monoclinic MgPbK2Cl6 (No. 14) was studied in r²SCAN+rVV10, where its avg. Bader vol. (K) equals 21.1 Å³, its avg. Bader vol. (Pb) equals 23.6 Å³, its avg. Bader vol. (Mg) equals 5.6 Å³ and its avg. Bader vol. (Cl) equals 33.3 Å³.
triclinic GaZnSr4 (No. 2) was studied in r2SCAN, where its Fermi-level DOS projected onto Sr 4d orbitals (per eV per Sr atom) equals 0.56, its Fermi-level DOS projected onto Zn 3d orbitals (per eV per Zn atom) equals 0.004, its Fermi-level DOS projected onto Ga 4s orbitals (per eV per Ga atom) equals 0.020 and its Fermi-level DOS projected onto Ga 4p orbitals (per eV per Ga atom) equals 0.91.
hexagonal ordered Hf0.5Ti0.5P (No. 186) was studied in r2SCAN, where its calculated band gap equals 0.00 eV.
Within r2SCAN, tetragonal In2CaBa2O6 (No. 139) is found to have a Fröhlich coupling constant α for electrons of 2.00, a conduction-band polaron binding energy of 100 meV, an electron polaron effective mass of 0.50 m_e and a ⟨ħω_LO⟩ of 49 meV.
tetragonal CuFe3Hf4 (No. 123) was studied in r2SCAN, where its imaginary part of the interband dielectric function at 0.5 eV equals 59, its imaginary part of the interband dielectric function at 0.75 eV equals 41, its imaginary part of the interband dielectric function at 1 eV equals 34, its imaginary part of the interband dielectric function at 1.25 eV equals 24, its imaginary part of the interband dielectric function at 1.5 eV equals 18 and its imaginary part of the interband dielectric function at 2 eV equals 17.
RbKBeBr4 (P21/m) was studied in r²SCAN+rVV10, where its effective mass of holes in the b direction equals 0.54 m_e and its mh at 6° to [100] equals 22 m_e.
Ga3Na4Si3O12Br sodalite (at 300 K) was studied in r2SCAN, where its κph equals 2.6 W m-1 K-1, its κL (isotopically pure) equals 2.6 W m-1 K-1, its κ_lat (grain size 100 nm) equals 1.6 W m-1 K-1, its lattice component of thermal diffusivity equals 1.4 mm²/s, its constant-volume volumetric heat capacity ρc_v equals 1.88 MJ/(m³ K) and its heat-capacity-weighted mean anharmonic linewidth relative to frequency (%) equals 2.6.
Within r2SCAN, the (11-1) monoclinic ScOF surface (terminated by F over O, from the bulk band edges) is found to have a VBM depth below vacuum of 7.21 eV.
Within r2SCAN, Ba2Cu2AlF12 (P-1) is found to have a Ba 5p electron count per atom (filled states) of 6.0, a band center ε_5p − E_VBM of occupied Ba states of -10.33 eV, a Cu 3d electron count per atom (filled states) of 8.9, a band center ε_3d − E_VBM of occupied Cu states of -3.38 eV, an Al 3p electron count per atom (filled states) of 0.5 and a band center ε_3p − E_VBM of occupied Al states of -5.14 eV.
triclinic HgCuNa2F8 (No. 2) was studied in r2SCAN, where its net magnetic moment μ equals 0.08 μ_B/atom.
crystalline Mo3TiC4 on an a-HfO2 substrate was studied in r2SCAN (remark: a learned potential made the glass; this method failed its lab check), where its effective work function equals 4.434 eV.
Si7C (Pmm2) was studied in PET-MAD-S 1.6 (machine-learned potential), where its cell volume per atom equals 17.2 Å³/atom.
tetragonal Pt7ScY2P3 (No. 119) was studied in r2SCAN, where its reflectance at a wavelength of 450 nm equals 47 %, its reflectance at a wavelength of 550 nm equals 52 %, its reflectance at a wavelength of 633 nm equals 51 % and its reflectance at a wavelength of 650 nm equals 51 %.
tetragonal ZnAg2Ba2O2S2 (No. 139) was studied in SevenNet-0+D3(BJ) (machine-learned potential), where its softest optical mode frequency at q = 0 (negative if unstable) equals 42.84 cm⁻¹.
YRhPdGe2 (I-4m2) was studied in r2SCAN, where its stiffness coefficient c11 equals 185 GPa, its stiffness coefficient c12 equals 81.2 GPa, its stiffness coefficient c13 equals 119 GPa, its stiffness coefficient c33 equals 207 GPa, its stiffness coefficient c44 equals 58.3 GPa and its stiffness coefficient c66 equals 36.7 GPa.
Within r2SCAN, tetragonal VH2 (No. 139) is found to have a reflectance at a wavelength of 450 nm of 45 %, a reflectance at a wavelength of 550 nm of 51 %, a reflectance at a wavelength of 633 nm of 52 % and a reflectance at a wavelength of 650 nm of 53 %.